Simulation summary

Within PBE+D3(BJ), orthorhombic BiCu3P (Pmm2, no. 25) is found to have a volume of the unit cell of 87.42 Å³ and a number of formula units Z of 1.

TaOsSb (F-43m) was studied in optB86b-vdW, where its unit cell volume (12 atoms) equals 238.1 Å³.

tetragonal NNb (I41md, no. 109) was studied in GGA-PBE, where its unit cell volume equals 87.00 Å³ and its number of atoms in the cell equals 8.

Within GGA-PBEsol, monoclinic InLa2O6Sc (P21/c, no. 14) is found to have a unit cell volume (20 atoms) of 269.9 Å³ and a volume per atom of 13.50 Å³.

Within r2SCAN meta-GGA, tetragonal Ca4In5Y (P4/mmm, no. 123) is found to have a unit cell volume (10 atoms) of 278.6 Å³.

orthorhombic IrMoRhTa (Pmmm, no. 47) was studied in r2SCAN meta-GGA, where its cell volume V (4 atoms) equals 60.58 Å³.

calcite-type BFeO3 (R-3c, no. 167) was studied in MACE-MPA-0 (machine-learned potential) (remark: not the ground state), where its conventional cell volume (hexagonal axes) equals 279.0 Å³ and its number of formula units Z equals 6.

rhombohedral Ba2CuFO2 (R-3m, no. 166) was studied in r2SCAN meta-GGA, where its unit cell volume (hexagonal axes) equals 387.2 Å³ and its number of formula units Z equals 3.

cubic Mg7Y (Fm-3m, no. 225) was studied in r2SCAN meta-GGA, where its unit-cell volume (32 atoms) equals 784.3 Å³.

RbCdIrIBr3Cl2 (P1) was studied in HSE06 hybrid DFT, where its volume of the unit cell (9 atoms) equals 310.9 Å³.

Mn2FeOs (P4/mmm) was studied in r2SCAN meta-GGA, where its cell volume equals 52.88 Å³, its number of formula units Z equals 1 and its volume per atom equals 13.22 Å³.

hexagonal Hf15Zr (P-6m2, no. 187) was studied in r2SCAN meta-GGA, where its unit cell volume equals 359.0 Å³, its number of formula units Z equals 1 and its volume per atom equals 22.44 Å³.

1T-PtTe2 was studied in PBE+D3(BJ), where its conventional cell volume (Z = 1) equals 71.69 Å³ and its volume per atom equals 23.90 Å³.

rhombohedral LaO6Sc2Y (R32, no. 155) was studied in SevenNet-0 (machine-learned potential), where its volume of the conventional unit cell (hexagonal axes) equals 396.4 Å³, its number of formula units Z equals 3 and its volume per atom equals 13.21 Å³.

cubic Ag2InTm (Fm-3m, no. 225) was studied in MACE-MPA-0 (machine-learned potential), where its unit cell volume equals 335.5 Å³ and its number of atoms in the cell equals 16.

Within r2SCAN meta-GGA, ZrTiMoMn3 (P63mc) is found to have a unit cell volume (12 atoms) of 187.7 Å³.

Within GGA-PBEsol, monoclinic GaIn2Sb3 (C2/c, no. 15) is found to have a unit-cell volume of 624.2 Å³, a number of formula units Z of 4 and a volume per atom of 26.01 Å³.

tetragonal B2S4Sr (P4/nbm, no. 125) was studied in r2SCAN meta-GGA, where its conventional cell volume (14 atoms) equals 273.7 Å³.

cubic GePb (F-43m, no. 216) was studied in PET-OMAD-S (machine-learned potential), where its volume of the conventional unit cell (8 atoms) equals 252.8 Å³.

orthorhombic Hf3O8Zr (Pmmm, no. 47) was studied in GGA-PBEsol, where its unit-cell volume (12 atoms) equals 127.4 Å³.

monoclinic GaNb (P21/m, no. 11) was studied in r2SCAN+SOC, where its conventional cell volume (4 atoms) equals 65.90 Å³.

Within GGA-PBEsol, tetragonal RuV6W (P4/mmm, no. 123) is found to have a unit-cell volume (8 atoms) of 106.0 Å³.

Within r2SCAN meta-GGA, monoclinic Al8Pd2Sr (C2/m, no. 12) is found to have a unit cell volume (Z = 2) of 398.2 Å³.

Within HSE06+D3, rhombohedral Br6PtSr (R-3m, no. 166) is found to have a volume of the conventional unit cell (hexagonal axes) of 829.8 Å³, a number of formula units Z of 3 and a volume per atom of 34.57 Å³.